Simulation summary

TlGdAgTe3 in Cmcm; r2SCAN+rVV10; nearest neighbours (Ag–Te) 2.77 Å; nearest neighbours (Gd–Te) 3.09 Å; nearest neighbours (Tl–Te) 3.43 Å
Rh2Sb in Pnma; r²SCAN; nearest neighbours (Rh–Sb) 2.58 Å
C26H26Cd2N4O10 in P-1; r2SCAN+rVV10; nearest neighbours (H–O) 0.98 Å; nearest neighbours (H–C) 1.08 Å; nearest neighbours (C–O) 1.26 Å; nearest neighbours (N–C) 1.32 Å; nearest neighbours (C–C) 1.37 Å; nearest neighbours (N–Cd) 2.23 Å
NiCu2Au4 in I4/mmm; r²SCAN; nearest neighbours (Cu–Au) 2.65 Å; nearest neighbours (Ni–Au) 2.65 Å
Mn3Ti3Se8 in R-3m; r²SCAN; nearest neighbours (Mn–Se) 2.48 Å; nearest neighbours (Ti–Se) 2.60 Å
Ba2SrIr in Immm; r2SCAN+rVV10; nearest neighbours (Ba–Ir) 3.01 Å; nearest neighbours (Sr–Ir) 3.01 Å
Pd(O2)F2 in P-1; r2SCAN+rVV10; nearest neighbours (O–O) 1.28 Å; nearest neighbours (Pd–O) 1.97 Å; nearest neighbours (Pd–F) 2.00 Å
LiSrN in P42/mmc; r²SCAN; nearest neighbours (Li–N) 1.96 Å; nearest neighbours (Sr–N) 2.63 Å
V12Sn3P in Pmmm; r²SCAN; nearest neighbours (V–V) 2.27 Å; nearest neighbours (V–P) 2.55 Å; nearest neighbours (V–Sn) 2.73 Å
C11H11F3N2O4S in P-1; r2SCAN+rVV10; nearest neighbours (H–N) 1.02 Å; nearest neighbours (C–H) 1.08 Å; nearest neighbours (C–N) 1.33 Å; nearest neighbours (C–F) 1.34 Å; nearest neighbours (C–O) 1.35 Å; nearest neighbours (C–C) 1.38 Å
Ba4AgI2Br in P2/m; r2SCAN+rVV10; nearest neighbours (Ag–Ba) 3.28 Å; nearest neighbours (Ba–Br) 3.35 Å; nearest neighbours (Ba–I) 3.53 Å
LiSrPuCl6 in P-31c; r2SCAN+U; nearest neighbours (Li–Cl) 2.60 Å; nearest neighbours (Pu–Cl) 2.73 Å; nearest neighbours (Sr–Cl) 2.92 Å
SrZrNi10 in Pmmm; r²SCAN; nearest neighbours (Ni–Ni) 2.34 Å; nearest neighbours (Zr–Ni) 2.66 Å; nearest neighbours (Sr–Ni) 2.88 Å
PdRh2Te2 in Ibam; r²SCAN; nearest neighbours (Rh–Te) 2.53 Å; nearest neighbours (Pd–Pd) 2.63 Å
Cs4FeO3 in P-1; r2SCAN+U+rVV10; nearest neighbours (Fe–O) 1.87 Å; nearest neighbours (Cs–O) 2.86 Å
Na2Pd(SO4)2 in P-1; r²SCAN; nearest neighbours (S–O) 1.46 Å; nearest neighbours (Pd–O) 2.02 Å; nearest neighbours (Na–O) 2.35 Å